Simulation summary

orthorhombic intermetallic BaSn₂Bi in Cmcm by r2SCAN+rVV10 -> energy above the convex hull 62 meV atom⁻¹, E_coh 3.44 eV/atom, density of states at the Fermi level 0.32 per eV per atom, bare electronic specific heat coefficient γ 3.08 mJ/(mol K²), calculated density 7.05 g/cm³, heat of formation with spin-orbit effects included -0.517 eV/atom
hexagonal intermetallic SrGaAl in P-6m2 by r²SCAN -> energy above the convex hull 0.0 meV atom⁻¹, E_coh 3.20 eV/atom, density of states at the Fermi level 0.43 per eV per atom, bare electronic specific heat coefficient γ 3.00 mJ/(mol K²), calculated density 3.81 g/cm³
cubic copper cadmium iron oxide (Cu₃CdFe₄O₁₂) in Im-3 by r2SCAN+U -> energy above the convex hull 66 meV atom⁻¹, density of states at the Fermi level 0.20 per eV per atom, bare electronic specific heat coefficient γ 9.2 mJ/(mol K²), calculated density 6.03 g/cm³
rhombohedral rubidium zinc beryllium fluoride (Rb₂Zn₃BeF₁₂) in R-3m by r²SCAN -> energy above the convex hull 59 meV atom⁻¹, E_coh 3.67 eV/atom, density of states at the Fermi level 0.26 per eV per atom, bare electronic specific heat coefficient γ 11.2 mJ/(mol K²), calculated density 4.09 g/cm³
Rh2ZrAl in P4/mmm by r²SCAN -> energy above the convex hull 87 meV atom⁻¹, E_coh 6.00 eV/atom, density of states at the Fermi level 0.51 per eV per atom, bare electronic specific heat coefficient γ 4.76 mJ/(mol K²), calculated density 8.75 g/cm³
tetragonal strontium palladium copper antimonide (Sr₂PdCu₃Sb₄) in P-4m2 by r²SCAN -> energy above the convex hull 36 meV atom⁻¹, E_coh 3.52 eV/atom, density of states at the Fermi level 0.37 per eV per atom, bare electronic specific heat coefficient γ 8.6 mJ/(mol K²), calculated density 7.02 g/cm³, heat of formation with spin-orbit effects included -0.566 eV/atom
orthorhombic intermetallic ScTi₂In in Cmcm by r²SCAN -> energy above the convex hull 33 meV atom⁻¹, E_coh 4.19 eV/atom, density of states at the Fermi level 0.48 per eV per atom, bare electronic specific heat coefficient γ 4.56 mJ/(mol K²), calculated density 5.24 g/cm³
monoclinic strontium aluminum silicide (Sr₆AlSi₂) in C2/m by r²SCAN -> energy above the convex hull 68 meV atom⁻¹, E_coh 2.93 eV/atom, density of states at the Fermi level 0.51 per eV per atom, bare electronic specific heat coefficient γ 10.89 mJ/(mol K²), calculated density 3.12 g/cm³
HfZr14Nb in Amm2 by r²SCAN -> energy above the convex hull 60 meV atom⁻¹, E_coh 5.72 eV/atom, density of states at the Fermi level 1.01 per eV per atom, bare electronic specific heat coefficient γ 38.1 mJ/(mol K²), calculated density 6.96 g/cm³, heat of formation with spin-orbit effects included 0.053 eV/atom
orthorhombic intermetallic TiNb₄Mo₃ in Pmmm by r²SCAN -> energy above the convex hull 22 meV atom⁻¹, E_coh 6.00 eV/atom, density of states at the Fermi level 0.94 per eV per atom, bare electronic specific heat coefficient γ 17.76 mJ/(mol K²), calculated density 8.72 g/cm³
tetragonal intermetallic LaRuPtGa₂ in P4/nmm by r²SCAN -> energy above the convex hull 6 meV atom⁻¹, E_coh 5.13 eV/atom, density of states at the Fermi level 0.65 per eV per atom, bare electronic specific heat coefficient γ 7.60 mJ/(mol K²), calculated density 9.86 g/cm³, heat of formation with spin-orbit effects included -0.805 eV/atom
orthorhombic intermetallic YNiAl₄ in Cmcm by r²SCAN -> energy above the convex hull 0.0 meV atom⁻¹, E_coh 4.44 eV/atom, density of states at the Fermi level 0.32 per eV per atom, bare electronic specific heat coefficient γ 4.56 mJ/(mol K²), calculated density 4.15 g/cm³
rhombohedral intermetallic La₂Fe₂Co₁₅ in R-3m by r²SCAN -> energy above the convex hull 54 meV atom⁻¹, E_coh 4.65 eV/atom, density of states at the Fermi level 0.73 per eV per atom, bare electronic specific heat coefficient γ 32.9 mJ/(mol K²), calculated density 8.37 g/cm³
hexagonal magnesium iridium aluminum silicide (Mg₄Ir₂AlSi) in P-6m2 by r²SCAN -> energy above the convex hull 13 meV atom⁻¹, E_coh 4.26 eV/atom, density of states at the Fermi level 0.40 per eV per atom, bare electronic specific heat coefficient γ 7.60 mJ/(mol K²), calculated density 6.53 g/cm³, heat of formation with spin-orbit effects included -0.580 eV/atom
orthorhombic intermetallic Mn₃Rh in Immm by r²SCAN -> energy above the convex hull 17 meV atom⁻¹, E_coh 4.10 eV/atom, density of states at the Fermi level 0.54 per eV per atom, bare electronic specific heat coefficient γ 5.12 mJ/(mol K²), calculated density 7.92 g/cm³
tetragonal intermetallic Ta₄Mo in I4/m by r²SCAN -> energy above the convex hull 0.0 meV atom⁻¹, E_coh 7.59 eV/atom, density of states at the Fermi level 1.02 per eV per atom, bare electronic specific heat coefficient γ 12.05 mJ/(mol K²), calculated density 15.53 g/cm³, heat of formation with spin-orbit effects included -0.106 eV/atom